Cr2Ru4BeSn [No. 123] by PBEsol (remark: another spin order may be lower) => total magnetic moment 2.30 μB per formula unit
RbInCuN2 [No. 115] by PBE => total magnetic moment per formula unit 0.00 μB
Ba2NbWO6 [No. 225] by r2SCAN+U => total magnetic moment per formula unit 0.00 μB
marcasite chromium diantimonide by r2SCAN+rVV10 (remark: in its own antiferromagnetic order) => total magnetic moment per formula unit 0.00 μB
AgCoCuBi [P3m1] by WC (remark: another spin order may be lower) => total magnetic moment per formula unit 0.88 μB
Gd3TaO7 [No. 63] by r2SCAN (remark: the magnetic order is undecided) => magnetic moment 7.00 μB/formula unit
RbCl (rubidium chloride) [No. 221] by r2SCAN => magnetic moment 0.00 μB per formula unit
Ba16Cu15InO24 [No. 8] by r2SCANh => total spin moment 0.00 μB per formula unit